First-principles data

C12H21N2NaS [#2] by r2SCAN+rVV10 => elastic constant (C11) 23.8 GPa, elastic constant (C12) 6.3 GPa, elastic constant (C13) 8.2 GPa, elastic constant (C22) 18.6 GPa, elastic constant (C23) 7.6 GPa, elastic constant (C33) 17.8 GPa
C22H18CdN8O8 [#2] by r2SCAN+rVV10 => elastic constant (C11) 26.1 GPa, elastic constant (C12) 10.3 GPa, elastic constant (C13) 26.0 GPa, elastic constant (C22) 34.0 GPa, elastic constant (C23) 11.6 GPa, elastic constant (C33) 56.1 GPa
As1 Ga3 O7 [#160] by r²SCAN => elastic constant (C11) 234 GPa, elastic constant (C12) 105 GPa, elastic constant (C13) 126 GPa, elastic constant (C33) 271 GPa, elastic constant (C44) 70.5 GPa, elastic constant (C14) -4.8 GPa
Ga3 Pd1 Sr1 [#63] by r²SCAN => elastic constant (C44) 42.6 GPa, elastic constant (C55) 60.5 GPa, elastic constant (C66) 34.3 GPa
Pt1 Rh1 Si2 Y1 [#129] by r²SCAN => elastic constant (C11) 266 GPa, elastic constant (C12) 110 GPa, elastic constant (C13) 134 GPa, elastic constant (C33) 252 GPa, elastic constant (C44) 78.8 GPa, elastic constant (C66) 86.2 GPa
CeNiGe2 [Cmcm] by r²SCAN => elastic constant (C11) 150 GPa, elastic constant (C12) 63.7 GPa, elastic constant (C13) 50.1 GPa, elastic constant (C22) 170 GPa, elastic constant (C23) 75.0 GPa, elastic constant (C33) 177 GPa
Ba2 Pd1 Si3 [#69] by r²SCAN => elastic constant (C44) 28.1 GPa, elastic constant (C55) 41.6 GPa, elastic constant (C66) 27.0 GPa
Ge2 La4 Sn5 [#10] by r²SCAN => elastic constant (C46) 4.9 GPa
I6 Pb5 S2 [#12] by r2SCAN+rVV10 => elastic constant (C46) -1.3 GPa
As6 O24 Sr1 Zr4 [#148] by r²SCAN => elastic constant (C11) 79.4 GPa, elastic constant (C12) 9.8 GPa, elastic constant (C13) 43.3 GPa, elastic constant (C33) 121 GPa, elastic constant (C44) 49.4 GPa, elastic constant (C14) -9.8 GPa
TaNbW2 [P4/mmm] by r²SCAN => elastic constant (C11) 381 GPa, elastic constant (C12) 186 GPa, elastic constant (C13) 185 GPa, elastic constant (C33) 378 GPa, elastic constant (C44) 60.3 GPa, elastic constant (C66) 61.9 GPa
Ag1 F6 Pd1 Zn1 [#15] by r²SCAN => elastic constant (C46) 4.2 GPa
YBiCu2O2Se2 [P4mm] by r²SCAN => elastic constant (C11) 172 GPa, elastic constant (C12) 58.9 GPa, elastic constant (C13) 60.0 GPa, elastic constant (C33) 110 GPa, elastic constant (C44) 28.5 GPa, elastic constant (C66) 44.2 GPa
Bi1 Se2 V1 [#5] by r²SCAN => elastic constant (C11) 171 GPa, elastic constant (C12) 35.5 GPa, elastic constant (C13) 34.8 GPa, elastic constant (C22) 93.8 GPa, elastic constant (C23) 43.6 GPa, elastic constant (C33) 95.8 GPa
TiSiS [P4/nmm] by r²SCAN => elastic constant (C11) 284 GPa, elastic constant (C12) 82.9 GPa, elastic constant (C13) 72.5 GPa, elastic constant (C33) 223 GPa, elastic constant (C44) 91.0 GPa, elastic constant (C66) 130 GPa
Ca2 Ge1 Pt1 Si2 [#69] by r²SCAN => elastic constant (C11) 199 GPa, elastic constant (C12) 29.3 GPa, elastic constant (C13) 70.5 GPa, elastic constant (C22) 93.4 GPa, elastic constant (C23) 29.1 GPa, elastic constant (C33) 206 GPa
Ni8 Ru1 S8 [#225] by r²SCAN => elastic constant (C11) 240 GPa, elastic constant (C12) 86.7 GPa, elastic constant (C44) 56.9 GPa
Al1 Cu1 Y2 [#225] by r²SCAN => elastic constant (C11) 104 GPa, elastic constant (C12) 52.6 GPa, elastic constant (C44) 44.3 GPa
CaIn5Al [P4/mmm] by r²SCAN => elastic constant (C11) 68.1 GPa, elastic constant (C12) 26.8 GPa, elastic constant (C13) 36.8 GPa, elastic constant (C33) 64.9 GPa, elastic constant (C44) 16.5 GPa, elastic constant (C66) 13.1 GPa
Ba3 Pd1 Zn1 [#11] by r²SCAN => elastic constant (C11) 27.7 GPa, elastic constant (C12) 14.6 GPa, elastic constant (C13) 12.6 GPa, elastic constant (C22) 39.1 GPa, elastic constant (C23) 14.1 GPa, elastic constant (C33) 15.4 GPa
Al1 Cu4 Ga3 Sc2 [#115] by r²SCAN => elastic constant (C11) 120 GPa, elastic constant (C12) 96.9 GPa, elastic constant (C13) 106 GPa, elastic constant (C33) 141 GPa, elastic constant (C44) 44.1 GPa, elastic constant (C66) 53.8 GPa
CsSnPS4 [Pnma] by r2SCAN+rVV10 => elastic constant (C44) 1.0 GPa, elastic constant (C55) 0.9 GPa, elastic constant (C66) 7.2 GPa
C4H10I3NZr [P-1] by r2SCAN+rVV10 => elastic constant (C24) 0.2 GPa, elastic constant (C25) -0.3 GPa, elastic constant (C26) -0.1 GPa, elastic constant (C34) 1.6 GPa, elastic constant (C35) -2.8 GPa, elastic constant (C36) -0.4 GPa
SrAu2GeSe4 [I222] by r2SCAN+rVV10 => elastic constant (C11) 80.6 GPa, elastic constant (C12) 18.3 GPa, elastic constant (C13) 32.8 GPa, elastic constant (C22) 48.2 GPa, elastic constant (C23) 24.4 GPa, elastic constant (C33) 33.8 GPa
Ga1 Pd2 Sb1 Ti2 [#122] by r²SCAN => elastic constant (C11) 182 GPa, elastic constant (C12) 111 GPa, elastic constant (C13) 109 GPa, elastic constant (C33) 180 GPa, elastic constant (C44) 66.5 GPa, elastic constant (C66) 66.4 GPa
Y2AuSb4 [P-4m2] by r2SCAN+rVV10 => elastic constant (C11) 117 GPa, elastic constant (C12) 63.1 GPa, elastic constant (C13) 54.6 GPa, elastic constant (C33) 98.6 GPa, elastic constant (C44) 31.7 GPa, elastic constant (C66) 46.4 GPa
C6H13NO4 [P2/c] by r2SCAN+rVV10 => elastic constant (C46) 1.8 GPa
Ba8 In2 Rh1 [#12] by r²SCAN => elastic constant (C11) 14.1 GPa, elastic constant (C12) 9.3 GPa, elastic constant (C13) 6.8 GPa, elastic constant (C22) 22.3 GPa, elastic constant (C23) 8.1 GPa, elastic constant (C33) 12.5 GPa
Bi4 Ni4 Zr3 [#121] by r²SCAN => elastic constant (C11) 193 GPa, elastic constant (C12) 62.0 GPa, elastic constant (C13) 60.6 GPa, elastic constant (C33) 186 GPa, elastic constant (C44) 52.5 GPa, elastic constant (C66) 57.3 GPa
(N2H6)(C2O2N8) [#2] by r2SCAN+rVV10 => elastic constant (C11) 67.0 GPa, elastic constant (C12) 29.3 GPa, elastic constant (C13) 13.5 GPa, elastic constant (C22) 34.9 GPa, elastic constant (C23) 2.1 GPa, elastic constant (C33) 66.5 GPa
B1 Mn1 Si1 [#11] by r²SCAN => elastic constant (C46) -21.2 GPa
IrTa(PO4)3 [P1] by r²SCAN => elastic constant (C11) 115 GPa, elastic constant (C12) 27.8 GPa, elastic constant (C13) 51.4 GPa, elastic constant (C22) 110 GPa, elastic constant (C23) 48.2 GPa, elastic constant (C33) 96.6 GPa